DFT results

Q: What does r2SCAN give for La2P3N7 (space group P-421m)?
A: The total magnetization is 0.00 μB per formula unit.

Task: estimate the PBE result for TmNi₄B₄ (space group P4₂/n) (remark: 4f moments left out).
Answer: total magnetization 0.00 μB per formula unit

Q: What does r2SCAN give for Ca4SnAs4 (space group P21)?
A: The total magnetization is 0.00 μB per formula unit.

Task: estimate the r2SCAN+rVV10 result for Cd₂ZnTeO₆ (space group I4₁/acd).
Answer: total magnetization 0.00 μB per formula unit

Task: estimate the r2SCAN+rVV10 result for ZnBe2Se3 (space group Imm2).
Answer: total magnetization 0.00 μB per formula unit

Task: estimate the PBE result for LuFe₉Ge₂ (space group I4₁/amd) (remark: another spin order may be lower).
Answer: total magnetization 18.59 μB per formula unit

Task: estimate the r2SCAN result for MgCo2O4 (space group Pnma).
Answer: total magnetization 0.00 μB per formula unit

Task: estimate the r2SCAN result for K₃Ba₃CrAs₄ (space group P6₃mc).
Answer: total magnetization 3.00 μB per formula unit

Task: estimate the optB86b-vdW result for LiCaBi (space group Pnma).
Answer: total magnetization 0.00 μB per formula unit

Q: What does r2SCAN give for Sc₂W₃Os₂Ir (space group P4/mmm)?
A: The total magnetization is 0.00 μB per formula unit.

Q: What does r2SCAN give for Ba₂BiTcO₆ (space group I4/m)?
A: The total magnetization is 0.00 μB per formula unit.

Q: What does r2SCAN give for Mg₂CrVN₄ (space group P2/m)?
A: The total magnetization is 0.00 μB per formula unit.

Q: What does PBE give for ZrO₂ (space group Fd-3m)?
A: The total magnetization is 0.00 μB per formula unit.

Task: estimate the r2SCAN result for Y₄Fe₃C₅ (space group C2/m).
Answer: total magnetization 0.00 μB per formula unit

Q: What does r2SCAN+rVV10 give for ScGeF5 (space group Ama2)?
A: The total magnetization is 0.00 μB per formula unit.

Q: What does r2SCAN give for Ce3PuO8 (space group R-3m)?
A: The total magnetization is 0.00 μB per formula unit.

Task: estimate the r2SCAN result for Ba2ScNbO6 (space group P-3m1).
Answer: total magnetization 0.00 μB per formula unit

Q: What does r2SCAN give for Mg₂Zr₅C₄N₂ (space group P-3m1)?
A: The total magnetization is 0.00 μB per formula unit.

Task: estimate the r2SCAN+rVV10 result for Mn2As2Se5 (space group P-1).
Answer: total magnetization 0.00 μB per formula unit

Task: estimate the r2SCAN+rVV10 result for AgGaTeS (space group Cc).
Answer: total magnetization 0.00 μB per formula unit

Q: What does HSE06 give for cubic ZnO₂?
A: The total magnetization is 0.00 μB per formula unit.

Task: estimate the r2SCAN+rVV10 result for ScZrSb₂ (space group P4/mmm).
Answer: total magnetization 0.00 μB per formula unit

Q: What does r2SCAN+rVV10 give for ThCl₂ (space group P6₃/mmc)?
A: The total magnetization is 0.00 μB per formula unit.

Q: What does r2SCAN+D3 give for BeCH₄I₂ (space group Ama2)?
A: The total magnetization is 0.00 μB per formula unit.